Q: What does r2SCAN+rVV10 give for Sn2Te3 (space group R-3m) (+3% biaxial strain in the (0001) plane) (remark: doubtful: it relaxed to a cell whose proportions differ from the given one's by over 8%)?
A: The density of states N(E) averaged over approximately E$_{F}$ ± 0.2 eV is 0.309 states/eV per atom, the energy difference ΔE with respect to the unstrained lattice is 11.72 meV per atom and the direction-averaged in-plane stress σ$_{ip}$ (positive for tension) is 1.083 GPa.